DFT results

r²SCAN predicts that Y5Ge4 (Cmce) has an interband ε2 (0.5 eV) of 21, an interband ε2 (0.75 eV) of 23, an interband ε2 (1 eV) of 26, an interband ε2 (1.25 eV) of 22, an interband ε2 (1.5 eV) of 18 and an interband ε2 (2 eV) of 14. r²SCAN predicts that YMg2Si2 (#139) has an interband ε2 (3 eV) of 11 and an interband ε2 (5 eV) of 9.5. r²SCAN predicts that Mg6ZnGa (I4/mmm) has an interband ε2 (0.5 eV) of 85, an interband ε2 (0.75 eV) of 71, an interband ε2 (1 eV) of 66, an interband ε2 (1.25 eV) of 51, an interband ε2 (1.5 eV) of 27 and an interband ε2 (2 eV) of 13. r²SCAN predicts that U3Ni3Sn4 (#220) has an interband ε2 (3 eV) of 14 and an interband ε2 (5 eV) of 10.